Calculated properties

1. Sc3InAl2N6 (C2): r2SCAN conventional cell volume 254.9 Å³, number of atoms in the cell 24